{"compound": "La3WO6(BO3)", "space_group": "P63", "system": "at 300 K", "method": "DFT (r2SCAN)", "phonon thermal conductivity [W m-1 K-1]": 1.3, "phonon thermal conductivity of the isotopically pure crystal [W m-1 K-1]": 1.3, "lattice thermal conductivity of a polycrystal with 100 nm grains [W m-1 K-1]": 1.1, "lattice thermal diffusivity α_L [mm²/s]": 0.56, "heat capacity at constant volume (C_v) [MJ/(m³ K)]": 2.27, "anharmonic phonon linewidth as a percentage of phonon frequency (weighted by heat capacity)": 4.2}
{"compound": "LuInO2F2", "space_group": "Pc", "method": "DFT-LDA", "remark": "doubtful: it includes the strain energy of another functional's geometry", "enthalpy of mixing ΔH_mix from the P21/c end members InOF and LuOF [meV atom⁻¹]": 25.32}
{"compound": "CuGe2O5", "space_group": "P-1", "method": "BLYP+D3(BJ)", "magnetization M [Bohr magnetons per atom]": 0.12}
{"compound": "Cs3Zr7BCl20", "space_group": "R-3c", "method": "r2SCAN + SOC", "spin-orbit-induced spin splitting in the valence band [meV]": 0.00, "spin-splitting coefficient α_VB [eV Å]": 0.00, "conduction-band spin splitting [meV]": 0.00, "linear spin-splitting coefficient of the conduction band [eV Å]": 0.00}